Simulation summary

compound	symmetry	theory	result
Cu2MnIn	Fm-3m	r²SCAN	mean on site force constant (Cu) 74 N/m; mean on site force constant (Mn) 92 N/m; mean on site force constant (In) 133 N/m
SrCa2P2	P-3m1	r2SCAN+rVV10	mean on site force constant (Sr) 59 N/m; mean on site force constant (Ca) 91 N/m; mean on site force constant (P) 92 N/m
Li2Cu2TeO6	C2/m	r²SCAN	mean on site force constant (Li) 43 N/m; mean on site force constant (Cu) 222 N/m; mean on site force constant (Te) 701 N/m; mean on site force constant (O) 215 N/m
ScCu4In	F-43m	r²SCAN	mean on site force constant (Sc) 99 N/m; mean on site force constant (Cu) 113 N/m; mean on site force constant (In) 104 N/m
Ag2Al2TeS3	C2	r²SCAN	mean on site force constant (Ag) 41 N/m; mean on site force constant (Al) 182 N/m; mean on site force constant (Te) 135 N/m; mean on site force constant (S) 145 N/m
CaInF3	R3m	r²SCAN	mean on site force constant (Ca) 144 N/m; mean on site force constant (In) 64 N/m; mean on site force constant (F) 68 N/m
Cu2CoSiO5	C2/m	r2SCAN+U	mean on site force constant (Cu) 214 N/m; mean on site force constant (Co) 159 N/m; mean on site force constant (Si) 688 N/m; mean on site force constant (O) 269 N/m
Hf2ZrN	Cmmm	r²SCAN	mean on site force constant (Hf) 243 N/m; mean on site force constant (Zr) 142 N/m; mean on site force constant (N) 213 N/m